Calculated properties

Crystal  Space group  Method  Remark  E$_{f}$ [eV per atom]  lab value
Fe$_{2}$P$_{3}$S  Pm  r²SCAN  -  -0.42  -
Rb7LiO4  P-43m  PBEsol  -  -0.96  -
BaIr2Al5  Immm  r²SCAN  -  -0.74  -
CoCuSb  F$\bar{4}$3m  optPBE-vdW  -  0.30  -
YCuTeSe  P2$_{1}$/c  r2SCAN+rVV10  -  -1.27  -
TiPt4Zn2Al  P4/mmm  PBEsol  -  -0.80  -
Sb$_{2}$S$_{3}$  R$\bar{3}$c  PET-OMAD-S (machine-learned potential)  doubtful: it relaxed to a cell whose proportions differ from the given one's by over 8%  -0.21  Sb2S3 (Pnma): formation enthalpy = -36 kcal/mol, or -0.312 eV/atom (298 K)
Pd5TlSb  P4/mmm  r²SCAN  -  -0.37  -
RbFeO$_{2}$  P$\bar{6}$2c  r²SCAN  -  -1.75  -
FrCrVF$_{6}$  Imma  r2SCAN+U  -  -3.10  -
Zr6GaAl  P-6m2  N12  -  -0.32  -
Sm$_{2}$Mn$_{3}$Sb$_{4}$S$_{12}$  C2/m  r²SCAN  -  -1.03  -
Mn$_{2}$Ti$_{3}$N$_{5}$  R$\bar{3}$m  r2SCAN+U  -  -1.17  -
LaNi$_{2}$Ga  R$\bar{3}$m  HSE06  doubtful: it includes the strain energy of another functional's geometry  -0.54  -
Co$_{2}$TaAl$_{3}$  Cmmm  WC  doubtful: it includes the strain energy of another functional's geometry  -0.27  -
Na$_{2}$AlBO$_{4}$  I$\bar{4}$  PBEsol  -  -2.45  -
Hf$_{4}$Ge$_{4}$SeS$_{3}$  I4mm  HSE06  -  -1.14  -
Hg$_{2}$PuF$_{4}$  C2/m  r2SCAN+U  -  -2.66  -
Li$_{3}$Y$_{2}$NpS$_{6}$  C2/m  r²SCAN  -  -2.04  -
Y$_{3}$IrPd$_{2}$Al$_{3}$  P$\bar{6}$2m  SCAN  doubtful: it includes the strain energy of another functional's geometry  -1.05  -
SbAsTe$_{3}$  Pnma  r2SCAN+rVV10  -  -0.04  -
C$_{13}$H$_{10}$N$_{2}$O$_{4}$  P2$_{1}$  r2SCAN+rVV10  -  -0.17  -
La$_{3}$Ni$_{2}$Sn$_{4}$  C2/m  r²SCAN  -  -0.71  -
Ba5Si2N6  C2/m  r²SCAN  -  -1.05  -